Calculations on Hf2ZrNbN4 [P2/m] with r2SCAN yield an atomic volume of 11.5 Å^3/atom.

Calculations on LuGa3Al2 [P-3m1] with PBEsol yield an atomic volume of 17.6 Å^3/atom.

With r2SCAN, we obtain for tetragonal Ti2PdZn5 [I4/mmm] an atomic volume of 14.6 Å^3/atom.

With PBEsol, we obtain for cubic Hf2OsZn [Fm-3m] an atomic volume of 17.2 Å^3/atom.